{"formula": "Y3Mg3RhCuGa", "sg": "P-6", "xc": "r2SCAN", "resistivity times mean free path along worst axis [×10⁻¹⁶ Ω m²]": 26.9}